{"compound": "monoclinic HfLi2AgAuHg", "space_group": "Pm", "system": "superlattice with a 1 + 1 repeat", "method": "r2SCAN", "D(E) averaged from about 0.4 eV below to about 0.4 eV above E_F [states/eV per atom]": 0.384}